Calculated properties

Task: estimate the r2SCAN result for tetragonal Ga2ZnSiAs4 (I-42m).
Answer: density 5.00 g/cm³, energy above competing phases 1 meV/atom and cohesive energy 3.28 eV/atom

Q: What does r2SCAN give for hexagonal Bi3AgHf5 (P6_3/mcm)?
A: The density is 13.74 g/cm³, the energy above competing phases is 51 meV/atom, the cohesive energy is 4.81 eV/atom and the states at Fermi level is 0.41 per eV per atom.

Task: estimate the r2SCAN result for orthorhombic GaV8 (Fmmm).
Answer: density 6.47 g/cm³

Q: What does r2SCAN+D3(BJ) give for monoclinic Ag2As2SeS (Pc)?
A: The density is 6.336 g/cm³, the mean distance to the nearest neighbour is 2.381 Å, the lattice constant a is 6.242 Å, the lattice constant b is 6.387 Å, the lattice constant c is 6.267 Å and the β of the conventional cell is 90.15 °.

Task: estimate the r2SCAN result for VW2Si3C6 (P3m1).
Answer: density 6.994 g/cm³, mean distance to the nearest neighbour 1.919 Å, lattice constant a 3.102 Å, lattice constant c 16.38 Å and mean distance from W to its 4 nearest neighbours 2.049 Å

Task: estimate the r2SCAN+D3(BJ) result for monoclinic Nb2PdSe6 (C2/m).
Answer: density 6.473 g/cm³, mean distance to the nearest neighbour 2.546 Å, lattice constant a 13.36 Å, lattice constant b 3.539 Å, lattice constant c 8.619 Å and β of the conventional cell 105.3 °

Q: What does r2SCAN give for triclinic SrBa3Sb2O9 (P-1) (no spin)?
A: The density is 5.79 g/cm³ and the cohesive energy is 5.05 eV/atom.

Task: estimate the r2SCAN+rVV10 result for monoclinic Ag5S3 (P2_1/m) (no spin).
Answer: density 5.98 g/cm³ and cohesive energy 3.15 eV/atom

Q: What does PBEsol give for tetragonal Ag8Hf (I4/mmm)?
A: The density is 11.21 g/cm³, the mean distance to the nearest neighbour is 2.880 Å, the lattice constant a is 8.763 Å, the lattice constant c is 4.017 Å and the mean distance from the Hf site to its 12 nearest neighbours is 2.895 Å.

Task: estimate the r2SCAN+rVV10 result for amorphous Zn50Al34Ga16 oxide (remark: a learned potential made the glass).
Answer: density 4.600 g/cm³, Young's modulus 113.947 GPa, mean coordination of the cations 4.311, mean bond length 1.902 Å and formation energy -2.258 eV/atom

Task: estimate the r2SCAN result for orthorhombic Ti3GeC (Cmcm).
Answer: density 5.47 g/cm³, energy above competing phases -13 meV/atom, cohesive energy 5.97 eV/atom and states at Fermi level 0.61 per eV per atom

Task: estimate the r2SCAN result for monoclinic Ti3ON (Pm).
Answer: density 4.92 g/cm³, energy above competing phases 155 meV/atom, cohesive energy 6.18 eV/atom and states at Fermi level 0.40 per eV per atom

Q: What does r2SCAN+U+rVV10 give for orthorhombic iron(II) nitrate (Fe(NO3)2) (Pbca)?
A: The density is 2.84 g/cm³ and the energy above competing phases is 22 meV/atom.

Q: What does r2SCAN give for orthorhombic In2AlPd9 (Immm)?
A: The density is 10.83 g/cm³, the mean distance to the nearest neighbour is 2.694 Å, the lattice constant a is 4.130 Å, the lattice constant b is 7.298 Å, the lattice constant c is 12.36 Å and the mean distance from In to its 12 nearest neighbours is 2.834 Å.

Task: estimate the r2SCAN+rVV10 result for trigonal Cu2YKP2 (P-3m1).
Answer: density 4.44 g/cm³, energy above competing phases -24 meV/atom, cohesive energy 4.30 eV/atom and states at Fermi level 0.17 per eV per atom

Q: What does r2SCAN give for tetragonal rubidium (Rb) (I4_1/amd)?
A: The density is 1.46 g/cm³.
Experiment gives Rb (bc cubic, Im-3m) a density of 1.53 g/cm³ (293 K).